Computed values

Mo-Co-Ga compound MoCoGa [F-43m] / r2SCAN+rVV10 / net spin moment: 0.00 μB per atom
Fe-Pt-Cu compound Fe2Pt2Cu [C2/m] / r²SCAN / net spin moment: 1.40 μB per atom
strontium calcium cadmium sulfide SrCa2CdS4 [Cmmm] / r²SCAN / net spin moment: 0.00 μB per atom
yttrium neptunium sulfide Y3NpS4 [R-3m] / r²SCAN / net spin moment: 0.54 μB per atom
W-Co-Ir compound WCo2Ir [Cmcm] / r²SCAN / net spin moment: 0.00 μB per atom
La5NiTe2 [Pbam] / r2SCAN+rVV10 / net spin moment: 0.22 μB per atom
Hf2FeGa3 [P63/mmc] / r²SCAN / net spin moment: 0.00 μB per atom
Fe-Pd-Ni compound Fe4Pd4Ni5, (100)-oriented film, film thickness ~9 Å, plane indexed on the ordered lattice, Mn replacing the outermost Fe atoms / r²SCAN / net spin moment: 1.44 μB per atom